Rb2S2 (space group P-62m) / r2SCAN+rVV10 and r2SCAN / highest longitudinal piezoelectric constant e 0.04 C m⁻² / longitudinal d_max 3.2 pC/N / maximum shear piezoelectric coefficient d 6.5 pC/N / absolute value of the hydrostatic piezoelectric charge coefficient 0.0 pC/N / maximum longitudinal g coefficient 77.1 mV m/N / maximum k_t² 0.1 %
Ta9VO25 (space group I-4) / DFT-r2SCAN / highest longitudinal piezoelectric constant e 0.17 C m⁻² / longitudinal d_max 0.9 pC/N / maximum shear piezoelectric coefficient d 1.7 pC/N / absolute value of the hydrostatic piezoelectric charge coefficient 0.0 pC/N / maximum longitudinal g coefficient 2.5 mV m/N / maximum k_t² 0.0 %
La3FeO6 (space group Cmc21) / r2SCAN+U and HSE06 / highest longitudinal piezoelectric constant e 0.09 C m⁻² / longitudinal d_max 1.7 pC/N / maximum shear piezoelectric coefficient d 4.5 pC/N / absolute value of the hydrostatic piezoelectric charge coefficient 1.6 pC/N / maximum longitudinal g coefficient 11.0 mV m/N / maximum k_t² 0.0 %
AgCuIn2S4 (space group I-4) / DFT-r2SCAN / highest longitudinal piezoelectric constant e 0.32 C m⁻² / longitudinal d_max 5.7 pC/N / maximum shear piezoelectric coefficient d 10.0 pC/N / absolute value of the hydrostatic piezoelectric charge coefficient 0.0 pC/N / maximum longitudinal g coefficient 55.5 mV m/N / maximum k_t² 1.0 %
ZrSnSe4 (space group Imm2) / r2SCAN+rVV10 and r2SCAN / highest longitudinal piezoelectric constant e 0.56 C m⁻² / longitudinal d_max 19.2 pC/N / maximum shear piezoelectric coefficient d 17.8 pC/N / absolute value of the hydrostatic piezoelectric charge coefficient 16.8 pC/N / maximum longitudinal g coefficient 210 mV m/N / maximum k_t² 11.3 %
CdHg2S3 (space group Cmc21, No. 36) / r2SCAN+rVV10 and r2SCAN / highest longitudinal piezoelectric constant e 0.67 C m⁻² / longitudinal d_max 16.4 pC/N / maximum shear piezoelectric coefficient d 27.0 pC/N / absolute value of the hydrostatic piezoelectric charge coefficient 1.3 pC/N / maximum longitudinal g coefficient 101 mV m/N / maximum k_t² 3.3 %
Al2MgSiN4 (space group I-42m, No. 121) / DFT-r2SCAN / highest longitudinal piezoelectric constant e 0.71 C m⁻² / longitudinal d_max 2.0 pC/N / maximum shear piezoelectric coefficient d 5.2 pC/N / absolute value of the hydrostatic piezoelectric charge coefficient 0.0 pC/N / maximum longitudinal g coefficient 27.5 mV m/N / maximum k_t² 1.6 %
Cd2MgO3 (space group Cmc21, No. 36) / DFT-r2SCAN / highest longitudinal piezoelectric constant e 1.69 C m⁻² / longitudinal d_max 43.4 pC/N / maximum shear piezoelectric coefficient d 50.5 pC/N / absolute value of the hydrostatic piezoelectric charge coefficient 7.5 pC/N / maximum longitudinal g coefficient 236 mV m/N / maximum k_t² 21.7 %